{"compound": "CuNb2Si2", "space_group": "No. 127", "method": "DFT (r2SCAN)", "lowest optical vibration at Γ [cm⁻¹]": -4, "highest vibration at Γ, without the longitudinal shift [cm⁻¹]": 506}